Simulation summary

Task: estimate the r2SCAN result for Nb2O4Sr (space group Pbcm) (at 600 K).
Answer: cubic-to-harmonic force ratio in percent at classical thermal displacements 15, percentage of the inverse lifetime of heat-carrying phonons due to four-phonon collisions 6 and percentage of κ_lat carried by phonon coherences 4

Task: estimate the r2SCAN result for GeSi (space group Pmma).
Answer: bulk modulus B 85 GPa

Task: estimate the r2SCAN + spin-orbit coupling result for hole carriers in BiMg2O6Sc (space group R3).
Answer: Seebeck coefficient (1e+18 cm⁻³ doping, 300 K) 792 uV/K, Seebeck coefficient (1e+19 cm⁻³ doping, 300 K) 594 uV/K, Seebeck coefficient (1e+20 cm⁻³ doping, 300 K) 396 uV/K and Seebeck coefficient (1e+21 cm⁻³ doping, 300 K) 204 uV/K

Q: What does r2SCAN give for Ca3NiGa3Si2 (space group P-62m) (remark: metallic, and in good metals electrons carry most of the heat)?
A: The B/G is 1.39, the longitudinal sound velocity is 5.65 km/s, the transverse speed of sound is 3.42 km/s, the average sound speed v_avg is 3.78 km/s, the θD is 421 K and the minimum lattice thermal conductivity κ_min is 0.97 W/m·K.

Q: What does r2SCAN+U+rVV10 shifted to the HSE06 gap give for Cl6MnPb2 (space group P42/mnm)?
A: The refractive index perpendicular to the c axis at 589 nm is 2.02 and the n (E ∥ c, λ = 589 nm) is 2.06.

Q: What does r2SCAN give for Ag6Ga12In (space group R-3m)?
A: The main component Vzz of the EFG tensor at Ag is 2.50 ×10²¹ V/m², the EFG asymmetry parameter η at the Ag site is 0.58, the main component Vzz of the EFG tensor at In is -8.63 ×10²¹ V/m², the EFG asymmetry parameter η at the In site is 0.00, the unsigned quadrupole coupling constant (QCC) of In is 161 MHz and the highest-frequency In NQR line is 26.9 MHz.

Q: What does r2SCAN give for trigonal kalsilite (AlKO4Si)?
A: The powder d_eff is 0.35 pm/V, the largest nonlinear optical coefficient d with fundamental and second harmonic polarised in the same direction is 0.52 pm/V and the Miller's delta is 0.141 pm/V.

Task: estimate the r2SCAN + spin-orbit coupling result for holes in BaLa2O4 (space group Fd-3m).
Answer: Seebeck coefficient (1e+18 cm⁻³ doping, 600 K) 790 uV/K, Seebeck coefficient (1e+19 cm⁻³ doping, 600 K) 591 uV/K, Seebeck coefficient (1e+20 cm⁻³ doping, 600 K) 394 uV/K and Seebeck coefficient (1e+21 cm⁻³ doping, 600 K) 202 uV/K

Q: What does r2SCAN give for Mn2Na2Se6Ta (space group C2/m)?
A: The unsigned quadrupole coupling constant (QCC) of Mn is 10.5 MHz, the highest-frequency Mn NQR line is 3.04 MHz, the main component Vzz of the EFG tensor at Ta is 7.26 ×10²¹ V/m², the EFG asymmetry parameter η at the Ta site is 0.78, the unsigned quadrupole coupling constant (QCC) of Ta is 557 MHz and the highest-frequency Ta NQR line is 112 MHz.

Task: estimate the HSE06 result for strontium metasilicate (SrSiO3) (space group Pm-3m).
Answer: calculated max. energy gap near EF 4.697 eV and calculated highest occupied to lowest unoccupied eigenvalue gap 4.697 eV

Q: What does r2SCAN+rVV10 with HSE06 band edges give for a substitutional Al impurity at the Ge site in germanium(II) sulfide (GeS) (space group P21/m) (remark: The perfect crystal gains by a distortion that a defect or a carrier set off in another calculation, so it is probably unstable at 0 K, and these numbers are for the undistorted form)?
A: The 0–0 transition energy for electron capture starting from charge state 0 is 0.29 eV, the structural relaxation energy after a defect of charge 0 captures an electron is 0.43 eV, the avg. phonon energy (e⁻ capture at q = 0) is 27 meV, the lower-bound estimate of the Huang–Rhys parameter S for electron trapping in charge state 0 is 15.5 and the classical nonradiative multiphonon (NMP) barrier for electron capture in charge state 0 is 0.01 eV.

Q: What does r2SCAN+rVV10 give for Fr2I6KLa (space group Fm-3m)?
A: The first-neighbor distance r(La–I) is 3.12 Å, the first-neighbor distance r(K–I) is 3.27 Å and the first-neighbor distance r(Fr–I) is 4.52 Å.